Simulation summary

Compound; Space group; Theory; Remark; Result
SiTeS; #12; r2SCAN+rVV10; -; "calculated density 3.48 g/cm3; ΔE vs. competing phases 40 meV atom⁻¹; cohesive energy E_c 3.84 eV atom⁻¹"
ZnIrY; #62; DFT (r2SCAN); -; "calculated density 10.19 g/cm3; ΔE vs. competing phases -10 meV atom⁻¹; cohesive energy E_c 4.99 eV atom⁻¹; density of states at the Fermi level 0.47 per eV per atom"
Sn₄Pt; #68; DFT (r2SCAN); -; "calculated density 9.29 g/cm3; cohesive energy E_c 3.96 eV atom⁻¹; density of states at the Fermi level 0.288 per eV per atom"
FeVSi2O6; P21/c; r2SCAN+U; -; "calculated density 3.91 g/cm3; ΔE vs. competing phases 35 meV atom⁻¹"
CdHgSTe; #160; DFT (r2SCAN); -; "calculated density 6.445 g/cm3; ⟨d_NN⟩ 2.631 Å; a 4.412 Å; c lattice constant 43.34 Å; average distance from the Hg site to its 4 nearest neighbors 2.714 Å"
nickel-silicon metallic glass (67 at.% Ni and 33 at.% Si); -; DFT (r2SCAN); a learned potential made the glass; "mass density (ρ) 7.341 g/cm3; mean coordination number ⟨r⟩ 11.863; average bond length d_avg 2.476 Å; ΔE_form -0.404 eV atom⁻¹"
Mn3NbFe2; P4/mmm; DFT (r2SCAN); -; "calculated density 7.357 g/cm3; ⟨d_NN⟩ 2.614 Å; a 3.142 Å; c lattice constant 8.448 Å; avg. 1NN shell distance (Mn site) 2.600 Å"
SnIn₂Rh₂; #116; DFT (r2SCAN); -; "calculated density 9.59 g/cm3; ΔE vs. competing phases 85 meV atom⁻¹; cohesive energy E_c 4.19 eV atom⁻¹; density of states at the Fermi level 0.30 per eV per atom"
Al₂Mn₃Th; #191; DFT (r2SCAN); -; "calculated density 6.82 g/cm3; ΔE vs. competing phases 47 meV atom⁻¹; cohesive energy E_c 4.05 eV atom⁻¹; density of states at the Fermi level 0.77 per eV per atom"
amorphous Sb38S62; -; r2SCAN+rVV10; -; "mass density (ρ) 3.982 g/cm3; average bond length d_avg 2.494 Å; ΔE_form -0.182 eV atom⁻¹"
Bi₂NiCoCe; #129; DFT (PBEsol); -; "calculated density 10.98 g/cm3; ⟨d_NN⟩ 2.678 Å; a 4.559 Å; c lattice constant 9.834 Å; avg. 1NN shell distance (Bi site) 2.573 Å"
PdAg₃YO₄; #146; r2SCAN+rVV10; -; "calculated density 6.98 g/cm3; ΔE vs. competing phases 122 meV atom⁻¹; cohesive energy E_c 4.56 eV atom⁻¹"
Ta3Ag; P4/mmm; DFT (r2SCAN); -; "calculated density 15.11 g/cm3; ⟨d_NN⟩ 2.832 Å; a 3.354 Å; c lattice constant 6.360 Å; average distance d_avg from Ag to the 14 nearest atoms 3.072 Å"
D022 Pd₃Nb; -; DFT (r2SCAN); -; "calculated density 11.21 g/cm3; ΔE vs. competing phases -41 meV atom⁻¹; cohesive energy E_c 5.12 eV atom⁻¹; density of states at the Fermi level 0.46 per eV per atom"
Au₈NbO₃₂As₇; #5; DFT (r2SCAN); -; "calculated density 5.96 g/cm3; ΔE vs. competing phases 26 meV atom⁻¹; cohesive energy E_c 3.87 eV atom⁻¹"